VRe₃Te₈ (R3̄m), with the lattice vectors of VMn₃Te₈ | r²SCAN+rVV10 | electronic DOS in a window of about ±0.4 eV centered on the Fermi energy 0.767 states/eV per atom | spin polarisation near the Fermi level 32.86 % | maximum atom-resolved spin moment 1.605 μB
Nb₆WPd (I4/mmm), substitutional Ti on the Nb site (next to 12 Nb, 1 Pd and 1 W), sublattice concentration 1/24 | DFT (PBEsol) | electronic DOS in a window of about ±0.4 eV centered on the Fermi energy 0.843 states/eV per atom
MnAu₇ (C2/m), substitutional Mo on the Mn site, sublattice concentration 1/4 | hybrid DFT (HSE06) | electronic DOS in a window of about ±0.4 eV centered on the Fermi energy 0.253 states/eV per atom | spin polarisation near the Fermi level 5.00 % | total spin moment per cell 16.86 μB | maximum atom-resolved spin moment 4.548 μB
Ti₂Pd₂Ni₂InAl (P4̄m2) | r²SCAN+rVV10 | electronic DOS in a window of about ±0.4 eV centered on the Fermi energy 0.720 states/eV per atom
Mo₂VSnS₈ (P3m1), substitutional Sb on the Mo site (site 1 of 2), sublattice concentration 1/6 | rVV10 | electronic DOS in a window of about ±0.4 eV centered on the Fermi energy 0.316 states/eV per atom | spin polarisation near the Fermi level -13.90 % | total spin moment per cell 2.667 μB | maximum atom-resolved spin moment 0.875 μB
Mg₄Pd₃In (P4/mmm), substitutional Tl on the In site, dopant: Tl, 12.5% | r²SCAN+SOC | electronic DOS in a window of about ±0.4 eV centered on the Fermi energy 0.320 states/eV per atom
Ni2Ge (P63/mmc), Al substituting for Ni (14-fold site), 8.33% Al | optB86b-vdW | electronic DOS in a window of about ±0.4 eV centered on the Fermi energy 0.477 states/eV per atom
Y2CrAgC (P4/mmm), Zn substituting for Ag, 1 in 6 | DFT (r2SCAN) | electronic DOS in a window of about ±0.4 eV centered on the Fermi energy 0.398 states/eV per atom | spin polarisation near the Fermi level -5.61 % | total spin moment per cell 15.32 μB | maximum atom-resolved spin moment 2.514 μB
CaYIr₄ (F4̄3m), substitutional Lu on the Y site, sublattice concentration 1/4 | DFT (LDA) | electronic DOS in a window of about ±0.4 eV centered on the Fermi energy 0.760 states/eV per atom
Gd₃Pd₂Rh₄In₃ (Imm2) | rev-vdW-DF2+U+SOC | electronic DOS in a window of about ±0.4 eV centered on the Fermi energy 0.556 states/eV per atom | maximum atom-resolved spin moment 6.874 μB | magnitude of the largest atomic orbital magnetic moment 0.008 μB
Ta₃Ni (Pm3̄n), neutral N interstitial, 32-atom simulation cell | DFT (r2SCAN) | electronic DOS in a window of about ±0.4 eV centered on the Fermi energy 0.856 states/eV per atom
CeAs₅ (P2₁/m), at 3 GPa | PBEsol+SOC | electronic DOS in a window of about ±0.4 eV centered on the Fermi energy 1.394 states/eV per atom | maximum atom-resolved spin moment 0.218 μB | magnitude of the largest atomic orbital magnetic moment 0.197 μB
CdGaBiTe₂Se₂ (C2) | MVS | electronic DOS in a window of about ±0.4 eV centered on the Fermi energy 0.189 states/eV per atom
RhPtCu2 (P4/mmm) | DFT (r2SCAN) | electronic DOS in a window of about ±0.4 eV centered on the Fermi energy 1.319 states/eV per atom
Hf₃Nb₅Ru₄ (I4/mmm), +2% uniaxial deformation along [001] | vdW-DF | electronic DOS in a window of about ±0.4 eV centered on the Fermi energy 0.815 states/eV per atom
Ag12In3Sn (Im-3m) | DFT (PBEsol) | electronic DOS in a window of about ±0.4 eV centered on the Fermi energy 0.310 states/eV per atom
Zn₂Sn₂Bi₃As (C2) | DFT (PBEsol) | electronic DOS in a window of about ±0.4 eV centered on the Fermi energy 0.124 states/eV per atom | highest Γ-point phonon frequency of the simulation cell 228.8 cm^-1
Mg4Zn3 (P6/mmm) | r²SCAN+D3(BJ)-ATM | electronic DOS in a window of about ±0.4 eV centered on the Fermi energy 0.287 states/eV per atom
AuInSn (F4̄3m), substitutional Ga on the In site, sublattice concentration 1/8 | DFT (PBEsol) (remark: doubtful) | electronic DOS in a window of about ±0.4 eV centered on the Fermi energy 0.325 states/eV per atom
Nb₂CoIrNi₈ (P4̄m2), +1.6% [100] uniaxial strain, lateral dimensions fixed | DFT (PBEsol) | electronic DOS in a window of about ±0.4 eV centered on the Fermi energy 1.112 states/eV per atom | spin polarisation near the Fermi level -28.12 % | maximum atom-resolved spin moment 1.480 μB | elastic strain energy 3.445 meV per atom | σ (uniaxial, tension positive) 6.236 GPa
TaNbTe₂ (P6̄2m) | hybrid DFT (HSE06) | electronic DOS in a window of about ±0.4 eV centered on the Fermi energy 0.549 states/eV per atom | Voigt–Reuss–Hill shear modulus 75.56 GPa | VRH Young's modulus 192.5 GPa | highest Γ-point phonon frequency of the simulation cell 243.3 cm^-1 | mixing energy relative to NbTe and TaTe in the P6̄m2 structure -5.468 meV per atom | polycrystalline Poisson's ratio ν (Hill average) 0.274
ZnWSe₄ (C2/c) | DFT (LDA) | electronic DOS in a window of about ±0.4 eV centered on the Fermi energy 0.306 states/eV per atom
NbSTe (Cm), at 6 GPa | DFT (r2SCAN) (remark: doubtful: the average over energy may be far from the value at the Fermi level itself, and can even change the other way) | electronic DOS in a window of about ±0.4 eV centered on the Fermi energy 0.609 states/eV per atom
UGeTe (I4/mmm), neutral vacancy on the U sublattice, 30-atom simulation cell | DFT (PBEsol) | electronic DOS in a window of about ±0.4 eV centered on the Fermi energy 1.882 states/eV per atom | spin polarisation near the Fermi level 62.73 % | total spin moment per cell 14 μB | maximum atom-resolved spin moment 1.569 μB